When Li2Pb2US6 (lithium lead uranium sulfide) (space group #12) is calculated with r2SCAN+rVV10 shifted to the HSE06 gap, the computed optical absorption onset relative to E$_{g}$ is 0.52 eV, the absorption threshold for vertical transitions at α = 10 μm⁻¹ is 2.75 eV, the optical absorption coefficient for vertical transitions at a wavelength of 589 nm is 0.20 per μm and the theoretical maximum power conversion efficiency of a 0.5 μm thick solar cell from direct absorption is 12.5 %.
We ran r2SCAN+rVV10 with HSE06 band edges on a W substitutional on vanadium in tetragonal VO(PO$_{4}$) (space group P4/n, #85) (remark: further charges may be stable) and found that its (+/0) donor level above the valence band is 2.09 eV and its donor ionization energy (+/0) is 1.01 eV.